Computed values

DFT-r2SCAN predicts that interstitial C (C_i) in orthorhombic Sc5Ni4Si6 in Immm has a binding energy of one added C atom of -1.40 eV, a volume that one added C atom takes up of 4.6 Å³ and a change of the cell's net moment with one C atom added of 0.00 μB.
DFT-r2SCAN predicts that KLaPdO3 in C2/m has a rms displacement at 298 K (K, a) of 0.107 Å, a rms displacement at 298 K (K, b) of 0.127 Å, a rms displacement at 298 K (K, c) of 0.107 Å, a rms displacement at 298 K (La, a) of 0.064 Å, a rms displacement at 298 K (La, b) of 0.070 Å and a rms displacement at 298 K (La, c) of 0.093 Å.
r2SCAN+SOC gives Cs2BaCd2S4 in C2/m a valence spin splitting of 0.00 meV, a valence spin splitting coefficient α of 0.00 eV Å, a conduction spin splitting of 0.00 meV and a conduction spin splitting coefficient α of 0.00 eV Å.
DFT-r2SCAN gives monoclinic PdC2O4 in P21/c (at the lattice parameters of NiC2O4) a reflectance at 589 nm of 7.757 %, a refractive index at 589 nm of 1.534, an extinction coefficient at 589 nm of 0.480, a refractive index at 193 nm of 1.936 and an extinction coefficient at 193 nm of 1.097.
DFT-r2SCAN gives tetragonal RuRh2Pt9 in P4/mmm a volume of 14.9 Å³/atom.
r2SCAN+U gives Sr2Fe(PO4)3 in C2/c an energy above hull of 133 meV/atom and a density of 3.71 g/cm³.
r2SCAN+rVV10 with HSE06 band edges predicts that Mo(110) bonded to polar orthorhombic hafnia-structured HfO2(100) has an electron barrier of 1.75 eV.
DFT-r2SCAN gives tetragonal RhAl5 in I4/mcm an interband ε2 (3 eV) of 22 and an interband ε2 (5 eV) of 8.2.
DFT-r2SCAN gives orthorhombic CaPt5B2 in Immm a volume of 14.6 Å³/atom.
r2SCAN+rVV10 gives amorphous Sb32Te55Se13 (remark: a learned potential made the glass) a density of 5.72 g/cm³.
DFT-PBEsol predicts that a (10-10)-oriented hexagonal TiMnGaC surface in P63mc (10.2 Å thick) has a work function of 4.08 eV.
DFT (LDA) predicts that Heusler MnPd2In has a lowest optical phonon at the zone centre (negative if imaginary) of 124.9 cm⁻¹.
r2SCAN with HSE06 band edges predicts that Cs2SO4 in Pnma (remark: only lower bounds) has a n type limit below conduction band of 0.99 eV.
DFT-r2SCAN gives hexagonal LaAg3 in P63/mmc a plasma frequency of 3.87 eV, a rms Fermi velocity of 4.87 ×10⁵ m/s, a resistivity times mean free path of 17.4 ×10⁻¹⁶ Ω m², a lowest plasma frequency of 3.80 eV, a highest plasma frequency of 4.02 eV and a resistivity times mean free path along best axis of 16.9 ×10⁻¹⁶ Ω m².
optB88-vdW gives A15 Mo3Si in Pm-3n (uniaxial ε_[001] = -4.5%, ε_⊥ = 0) (remark: doubtful) a density of states within about 0.2 eV of the Fermi level of 0.492 states/eV per atom.
DFT-r2SCAN gives tetragonal YTiRh2 in P4/mmm a field gradient Vzz (Y) of -9.30 ×10²¹ V/m², a field gradient's asymmetry (Y) of 0.00, a field gradient Vzz (Ti) of 0.38 ×10²¹ V/m², a field gradient's asymmetry (Ti) of 0.00, a quadrupole coupling size (Ti) of 2.30 MHz and a highest NQR line (Ti) of 0.492 MHz.
HSE12s gives Ta2W3Mo2 in R-3m (+1% biaxial strain in the (0001) plane) a density of states within about 0.2 eV of the Fermi level of 0.341 states/eV per atom, an energy relative to the unstrained cell of 4.011 meV/atom and a mean in-plane stress, positive in tension of 3.880 GPa.
r2SCAN shifted to the HSE06 gap predicts that tetragonal Li2Ag2TiS4 in I-42m has a calculated onset above band gap of 0.44 eV, an onset of direct absorption at 10 per μm of 3.35 eV, a direct absorption at 589 nm of 0.00 per μm and an efficiency of an ideal solar cell 0.5 μm thick by direct absorption of 5.2 %.
DFT-HSE06 predicts that a vacancy on the In sublattice (VIn) in triclinic AgZn3InS5 in P1 (site 1a: 0.5 0.74 0.2) (remark: further charges may be stable) has a transition level above valence band (+1/-1) of 0.97 eV, a transition level below conduction band (+1/-1) of 1.44 eV, a transition level above valence band (-1/-3) of 1.72 eV and a transition level below conduction band (-1/-3) of 0.69 eV.
r2SCAN+rVV10 gives monoclinic C9H21AuBr5P in Cc an electron mass (at 2° from c) of 2.2 m_e.
r2SCAN+rVV10 gives 36.9Y2O3·46.2ZrO2·16.9Al2O3 glass (remark: a learned potential made the glass) a density of 4.906 g/cm³, a Young's modulus of 124.087 GPa, a mean coordination of the cations of 5.973, a mean bond length of 2.163 Å and a formation energy of -3.666 eV/atom.
DFT-r2SCAN predicts that Sr2Ir2Cu in Immm has a resistivity times mean free path along worst axis of 91.8 ×10⁻¹⁶ Ω m².
DFT-r2SCAN predicts that tetragonal Ca6MgCd3In2 in I4mm has a lowest optical phonon at the zone centre (negative if imaginary) of 31.52 cm⁻¹.
DD-RSH-CAM gives Si on Al's site in AgZnAlF6 in P-31c a transition level above valence band (+1/-1) of 7.02 eV and a transition level below conduction band (+1/-1) of 1.67 eV.